DFT results

According to r2SCAN+rVV10, Lu2GeO5 (C2/c) has a unit cell volume (64 atoms) of 846.7 Å³ and a volume per atom of 13.23 Å³.
At the optB86b-vdW level, Cd5Te4I2 (P-3m1) shows a unit cell volume of 399.2 Å³ and a number of atoms in the cell of 11.